Calculated properties

Compound; Symmetry; Case; Theory; Remark; Result
LaYPt2Ga2; P-3m1; -; r²SCAN; -; volume 21 Å³/atom
Ti3W; P21/m; -; r²SCAN; -; "states at Fermi level with spin-orbit coupling 1.43 per eV per atom; cohesive energy with spin-orbit coupling 5.34 eV/atom"
Ba2Ag4Ga3Sn; P-4m2; -; r²SCAN; -; "states at the Fermi level per eV per atom of its element (Ba 5d) 0.73; states at the Fermi level per eV per atom of its element (Ag 4d) 0.081; states at the Fermi level per eV per atom of its element (Ga 4s) 0.061; states at the Fermi level per eV per atom of its element (Ga 4p) 0.95; states at the Fermi level per eV per atom of its element (Sn 5s) 0.045; states at the Fermi level per eV per atom of its element (Sn 5p) 0.50"
Ca2Au3ZnGa4; P-4m2; -; r²SCAN; -; "mean Bader charge (Ca) 1.45 e; mean Bader charge (Au) -1.24 e; mean Bader charge (Zn) -0.02 e; mean Bader charge (Ga) 0.21 e"
La2Pt3Al4Si2; Cmmm; -; r²SCAN; -; resistivity times mean free path along worst axis 31.6 ×10⁻¹⁶ Ω m²
RbFeH4; C2/m; -; r²SCAN; -; "electron mass (along c) 0.65 m_e; electron mass (normal to the bc plane) 37 m_e"
Cd2Hg5Te7; I-4m2; neutral Hg vacancy (site 3 of 3), 28-atom simulation cell; r²SCAN; doubtful; "net spin moment of the cell 0.313 μB; largest spin moment on one atom 0.045 μB"
MoCoZn2; P4mm; -; r²SCAN; -; "nearest neighbours (Co–Zn) 2.51 Å; nearest neighbours (Mo–Co) 2.56 Å; nearest neighbours (Zn–Zn) 2.65 Å"
TiPt2S2Se4; P3m1; ε_biax = -0.5% in the (0001) plane; GFN1-xTB (tight binding); doubtful: it relaxed to a cell whose proportions differ from the given one's by over 8%; volume 18 Å³/atom
Nd2WC2; P42/mnm; -; r²SCAN; -; bulk modulus 139 GPa
Sc2GaVO6; R3; -; r2SCAN+U; without LO-TO splitting; highest zone-center phonon 668 cm-1
La2MnPt3As4; P-4m2; -; r²SCAN; -; sizes of spin moments (with spin-orbit coupling, Mn) 3.84 μB